First-principles data

crystal  symmetry  theory  C$_{abs}$/V of a small sphere in water (400–700 nm) [μm²/μm³]  C$_{abs}$/V of a small sphere in water (700–1350 nm) [μm²/μm³]
Nb3Mn  Immm  r2SCAN  12  3.0